Calculated properties

Within r2SCAN+rVV10, BaSrPtGa (R3m, #160) is found to have a CIELAB lightness of 75, a CIELAB a* (+ red, − green) of -2, a b* of 2 and a C*_ab of 3.
YNiRh2B (P4/mmm) was studied in DFT-r2SCAN, where its CIELAB lightness equals 82, its CIELAB a* (+ red, − green) equals -4, its b* equals 8 and its C*_ab equals 9.
Within DFT-r2SCAN, Tm (R-3m, #166) is found to have a CIELAB lightness of 78, a CIELAB a* (+ red, − green) of 2, a b* of 0.00 and a C*_ab of 2.
Within DFT-r2SCAN, Zr2CS MAX phase (P6_3/mmc, #194) is found to have a CIELAB lightness of 73, a CIELAB a* (+ red, − green) of 1, a b* of 8 and a C*_ab of 8.